{"compound": "ZnTa2(P2O7)3", "space_group": "P21/c", "method": "r²SCAN", "rate of change of the band gap with pressure [meV/GPa]": -36.7, "calculated bandgap volume deformation potential αV [eV]": 1.31, "calculated volume deformation potential of the minimum direct band gap [eV]": 1.64, "bulk modulus B [GPa]": 35.7}
{"compound": "Mn3O2(BO3)", "space_group": "Pbam", "method": "r²SCAN+U", "rate of change of the band gap with pressure [meV/GPa]": 6.6, "calculated bandgap volume deformation potential αV [eV]": -1.07, "calculated volume deformation potential of the minimum direct band gap [eV]": -0.86, "normalized volume derivative of the magnetic moment, (V/M)(dM/dV)": 0.17, "bulk modulus B [GPa]": 161}
{"compound": "K2PdP2", "space_group": "Cmcm", "method": "r²SCAN+rVV10", "rate of change of the band gap with pressure [meV/GPa]": -85.1, "calculated bandgap volume deformation potential αV [eV]": 2.35, "calculated volume deformation potential of the minimum direct band gap [eV]": 1.57, "bulk modulus B [GPa]": 27.7}
{"compound": "La3Mo2O10", "space_group": "P1", "method": "r²SCAN+U", "rate of change of the band gap with pressure [meV/GPa]": -16.0, "calculated bandgap volume deformation potential αV [eV]": 1.48, "calculated volume deformation potential of the minimum direct band gap [eV]": 1.23, "normalized volume derivative of the magnetic moment, (V/M)(dM/dV)": 0.02, "bulk modulus B [GPa]": 92.6}
{"compound": "KHSeO3 (potassium hydrogen selenite)", "space_group": "P-1", "method": "r²SCAN", "rate of change of the band gap with pressure [meV/GPa]": 5.1, "calculated bandgap volume deformation potential αV [eV]": -0.12, "calculated volume deformation potential of the minimum direct band gap [eV]": -0.63, "bulk modulus B [GPa]": 23.8}
{"compound": "KC4O3SF9", "space_group": "P-1", "method": "r²SCAN+rVV10", "rate of change of the band gap with pressure [meV/GPa]": -25.5, "calculated bandgap volume deformation potential αV [eV]": 0.46, "calculated volume deformation potential of the minimum direct band gap [eV]": 0.46, "bulk modulus B [GPa]": 18.1}
{"compound": "K2AlF5 (potassium pentafluoroaluminate)", "space_group": "P4/mmm", "method": "r²SCAN", "rate of change of the band gap with pressure [meV/GPa]": 134, "calculated bandgap volume deformation potential αV [eV]": -3.82, "calculated volume deformation potential of the minimum direct band gap [eV]": -3.85, "bulk modulus B [GPa]": 28.5}
{"compound": "Pd(O2)F2", "space_group": "P-1", "method": "r²SCAN+rVV10", "rate of change of the band gap with pressure [meV/GPa]": -14.3, "calculated bandgap volume deformation potential αV [eV]": 0.47, "calculated volume deformation potential of the minimum direct band gap [eV]": 0.08, "bulk modulus B [GPa]": 32.7}
{"compound": "SrRhF6", "space_group": "R-3", "method": "r²SCAN", "rate of change of the band gap with pressure [meV/GPa]": -38.2, "calculated bandgap volume deformation potential αV [eV]": 0.56, "calculated volume deformation potential of the minimum direct band gap [eV]": 0.24, "normalized volume derivative of the magnetic moment, (V/M)(dM/dV)": 0.03, "bulk modulus B [GPa]": 14.7}
{"compound": "ScGaO3", "space_group": "P63/mmc", "method": "r²SCAN", "rate of change of the band gap with pressure [meV/GPa]": 35.4, "calculated bandgap volume deformation potential αV [eV]": -7.21, "calculated volume deformation potential of the minimum direct band gap [eV]": -7.78, "bulk modulus B [GPa]": 203}
{"compound": "CaBiGaB2O7", "space_group": "Cmm2", "method": "r²SCAN", "rate of change of the band gap with pressure [meV/GPa]": 5.9, "calculated bandgap volume deformation potential αV [eV]": -0.91, "bulk modulus B [GPa]": 152}
{"compound": "BaMn2PN", "space_group": "Cmcm", "method": "r²SCAN", "rate of change of the band gap with pressure [meV/GPa]": -29.9, "calculated bandgap volume deformation potential αV [eV]": 1.68, "calculated volume deformation potential of the minimum direct band gap [eV]": 1.65, "normalized volume derivative of the magnetic moment, (V/M)(dM/dV)": 0.46, "bulk modulus B [GPa]": 56.0}